Within PET-OMat-S (machine-learned potential), orthorhombic Ta$_{3}$NbAu$_{8}$ (space group Immm, No. 71) is found to have a volume of the unit cell of 419.0 Å³, a number of formula units Z of 2 and a volume per atom of 17.46 Å³. orthorhombic AlBN$_{2}$ (space group Pmn2$_{1}$, No. 31) was studied in MS-B86bl, where its volume of the unit cell equals 65.06 Å³, its number of atoms in the cell equals 8 and its volume per atom equals 8.133 Å³. orthorhombic Bi$_{3}$O$_{2}$F$_{5}$ (space group Pnma, No. 62) was studied in DFT-r2SCAN, where its volume of the unit cell equals 588.0 Å³ and its number of atoms in the cell equals 40. Within DFT-r2SCAN, cubic Fr$_{2}$RbAgF$_{6}$ (space group Fm$\bar{3}$m, No. 225) is found to have a volume of the unit cell (Z = 4) of 850.4 Å³. Within r2SCAN+rVV10, monoclinic IrSeBr (space group C2/m, No. 12) is found to have a volume of the unit cell of 272.2 Å³, a number of formula units Z of 4 and a volume per atom of 22.68 Å³. trigonal VPtS$_{4}$ (space group P$\bar{3}$m1, No. 164) was studied in rev-vdW-DF2, where its volume of the unit cell (Z = 1) equals 108.4 Å³ and its volume per atom equals 18.07 Å³. orthorhombic NiPt$_{5}$ (space group Cmmm, No. 65) was studied in DFT-r2SCAN, where its volume of the unit cell (Z = 2) equals 176.5 Å³. rhombohedral K$_{2}$Ca(TeO$_{3}$)$_{2}$ (space group R$\bar{3}$m, No. 166) was studied in DFT-r2SCAN, where its volume of the unit cell (hexagonal axes, Z = 3) equals 607.2 Å³. rhombohedral CaFeSn(PO$_{4}$)$_{3}$ (space group R3c, No. 161) was studied in r2SCAN+U, where its volume of the unit cell (hexagonal axes) equals 1422 Å³ and its number of formula units Z equals 6. Within rev-vdW-DF2, Cs2ZnSn3Se8 (space group P212121) is found to have a volume of the unit cell (Z = 4) of 1818 Å³. orthorhombic VNbO$_{4}$ (space group Cmmm, No. 65) was studied in DFT-PBE, where its volume of the unit cell equals 134.0 Å³, its number of formula units Z equals 2 and its volume per atom equals 11.16 Å³. monoclinic MgSn$_{2}$O$_{5}$ (space group Cc, No. 9) was studied in DFT-HSE06, where its volume of the unit cell equals 378.9 Å³ and its number of formula units Z equals 4.